Within r2SCAN+D3(BJ), HfVO4 [Cmmm, orthorhombic] is found to have a highest spin magnetic moment among all atomic sites of 0.819 μ_B.

γ-Si3N4 [Fd-3m, cubic] (+1.6% biaxial strain in the (110) plane, other dimensions held) was studied in HSE06@PBE, where its theoretical Eg equals 4.43 eV. In experiments on unstrained Si3N4 (c (cubic), Fd-3m), the band gap is 4.8 eV.

A two-dimensional crystal of NbMoSe4 [Pmma, orthorhombic] (2 layers) was studied in PBE+D3(BJ), where its energy of cleavage equals 0.63 J/m2.

Na2WReO6 [Fm-3m] was studied in r2SCAN, where its D_calc equals 7.35 g/cm^3, its energy above the convex hull of competing phases equals 38 meV atom⁻¹, its cohesive energy (E_coh) equals 5.56 eV atom⁻¹ and its N(EF) equals 0.09 per eV per atom.

Within SevenNet-l3i5 (machine-learned potential), zinc-blende ZnS [F-43m] (+2.4% biaxial strain in the (001) plane) is found to have an energy relative to the unstrained structure of 5.568 meV atom⁻¹ and a ⟨σ∥⟩ (tension positive) of 1.810 GPa.

ZrNbSi2 [R-3m, rhombohedral] was studied in SevenNet-0 (machine-learned potential) (remark: doubtful: it relaxed to a cell whose proportions differ from the given one's by over 8%), where its lowest Γ-point phonon frequency excluding acoustic modes (imaginary reported as negative) equals 169.4 cm⁻¹.

Within HSE06@PBE, NaHF2 [I4/mcm, tetragonal] is found to have a theoretical Eg^dir of 9.217 eV.

Mg2Cd2O3(OH)2 [P-3m1, trigonal] was studied in r2SCAN+rVV10, where its theoretical lowest direct bandgap equals 1.85 eV.

Na2H4Te2O7 [P-1, triclinic] was studied in r2SCAN, where its D_calc equals 3.56 g/cm^3, its energy above the convex hull of competing phases equals -10 meV atom⁻¹ and its cohesive energy (E_coh) equals 3.69 eV atom⁻¹.

B2 MgY [Pm-3m] was studied in r2SCAN (remark: without LO-TO splitting), where its highest optical phonon frequency at Γ equals 229 cm⁻¹.

Within HSE06, SrYCuS3 [Cmcm, orthorhombic] is found to have a theoretical Eg of 2.30 eV.

Within PBE+D3(BJ), a two-dimensional crystal of BiSbSeTe2 is found to have an enthalpy of formation of -0.16 eV atom⁻¹.

LuRu2Si2 [I4/mmm, tetragonal] was studied in PET-OMat, where its isochoric thermal pressure coefficient γV (ML potential, 300 K) equals 3.88 MPa/K.

Na2CuTaS4 [I-42m, tetragonal] was studied in r2SCAN, where its volume equals 20.2 A^3/atom.

Within r2SCAN, L12 Pt3Ag [Pm-3m, cubic] is found to have a net magnetic moment μ of 0.00 μB/atom.

TiNbC [R3m, rhombohedral] was studied in MACE-MPA-0 (machine-learned potential), where its lowest Γ-point phonon frequency excluding acoustic modes (imaginary reported as negative) equals 182.0 cm⁻¹.